Formula; Symmetry; Method; Remark; Result
monoclinic Mo4Lu2O15; P21/c; DFT-r2SCAN; -; "mean Bader charge (Lu) 2.33 e; mean Bader charge (Mo) 2.78 e; mean Bader charge (O) -1.05 e"
monoclinic C12H8AgN2O4; P21/c; DFT-HSE06; -; theoretical least direct gap 2.30 eV
trigonal CsNO2; P3121; DFT-r2SCAN; signs depend on the cell's orientation; second-harmonic coefficient (d11) 0.21 pm/V
Z-phase CrTaN; -; DFT (LDA); -; "density of states within about 0.2 eV of the Fermi level 0.360 states/eV per atom; shear modulus (Hill average) 189.8 GPa; Young's modulus (Hill average) 481.1 GPa; elastic constant C11 643.4 GPa; elastic constant C12 291.2 GPa; elastic constant C13 162.0 GPa"
tetragonal RhZnTi4; P4/nmm; DFT-PBEsol; -; theoretical band gap 0.0 eV
Cu2ZnGeSe4(101) (I-42m) deposited on CdBr2(0001) (P63mc) [4H polytype]; -; r²SCAN+rVV10; -; "work of separation 0.18 J/m²; shortest distance across 3.49 Å; interface dipole 0.00 eV"
orthorhombic Pt3Sc2Si5; Cmc21; DFT-r2SCAN; -; states at the Fermi level 0.16 per eV per atom
AlP(110) (F-43m)/CuInS2(110) (I-42d) interface, fit 2; -; DFT-HSE06; this method missed its lab check; "valence offset (film less substrate) -0.47 eV; conduction offset (film less substrate) 0.60 eV"